DFT results

optB88-vdW predicts that tetragonal ScNi₅Al₄ (P4/mmm) has a unit cell volume of 127.3 Å³ and a number of atoms in the cell of 10.
PET-OMAD-S+D3(BJ) (machine-learned potential) predicts that orthorhombic tellurium monoiodide (Aea2) has a unit cell volume (Z = 8) of 527.9 Å³.
r2SCAN gives orthorhombic SrCaAg₂Cu₂Si₄ (C222) a unit cell volume (20 atoms) of 363.9 Å³.
EAM (force field) gives orthorhombic AuAg (Pmma) a unit cell volume of 67.42 Å³ and a number of atoms in the cell of 4.
r2SCAN+rVV10 predicts that rhombohedral SrThAs₂ (R3̄m) has a unit cell volume (hexagonal axes, Z = 3) of 351.6 Å³ and a volume per atom of 29.30 Å³.
r2SCAN gives monoclinic MgAlPO₅ (P2₁/c) a unit cell volume (32 atoms) of 396.6 Å³.
PBE predicts that monoclinic CoMoCl₅ (C2/m) has a unit cell volume (28 atoms) of 810.0 Å³.
r2SCAN predicts that orthorhombic Fe₄Ni (Fmmm) has a unit cell volume of 230.4 Å³ and a number of atoms in the cell of 20.
PW91 gives orthorhombic Nb₃O₇F (Cmmm) a unit cell volume of 272.1 Å³ and a number of formula units Z of 2.
r2SCAN0 predicts that orthorhombic gadolinium manganite has a unit cell volume of 229.8 Å³, a number of formula units Z of 4 and a volume per atom of 11.49 Å³.
HSE06+D3 gives HfSnS4 (P21/m) a unit cell volume of 278.3 Å³, a number of formula units Z of 2 and a volume per atom of 23.19 Å³.
LDA gives hexagonal GaBSb₂ (P6̄m2) a unit cell volume (4 atoms) of 105.1 Å³.
r2SCAN+D3(BJ)-ATM gives tetragonal Y₂ZnGeN₄ (I4̄) a unit cell volume of 229.7 Å³ and a number of atoms in the cell of 16.
PBEsol gives L10 MnPd (P4/mmm) (remark: not the ground state) a unit cell volume of 28.98 Å³ and a number of formula units Z of 1.
r2SCAN predicts that orthorhombic CsRbO (Pnma) has a unit cell volume of 313.8 Å³, a number of formula units Z of 4 and a volume per atom of 26.15 Å³.
LDA gives HfAu2Al (Fm-3m) a unit cell volume (Z = 4) of 274.2 Å³ and a volume per atom of 17.14 Å³.
SevenNet-l3i5 (machine-learned potential) predicts that monoclinic Rb₂Mg₈YLuSb₈ (C2/m) has a unit cell volume (Z = 2) of 1208 Å³.
PBEsol predicts that cubic TiMn₃Co₄ (Im3̄m) has a unit cell volume of 183.8 Å³ and a number of atoms in the cell of 16.
r2SCAN gives Sc2GeTe (R3m) a unit cell volume (hexagonal axes) of 283.6 Å³ and a number of atoms in the cell of 12.
r2SCAN gives monoclinic InAlB₂N₄ (Pm) a unit cell volume of 72.44 Å³ and a number of formula units Z of 1.
PBEsol predicts that monoclinic WAlSe₄ (C2/m) has a unit cell volume of 497.0 Å³ and a number of atoms in the cell of 24.
r2SCAN+rVV10 predicts that HfSb (P63/mmc) has a unit cell volume (Z = 2) of 98.16 Å³.
MACE-MPA-0 (machine-learned potential) predicts that monoclinic In₃Y₄Fe₂ (P2/m) has a unit cell volume (Z = 1) of 214.5 Å³.
r2SCAN predicts that ThMgZn (P-62m) has a unit cell volume of 213.6 Å³ and a number of atoms in the cell of 9.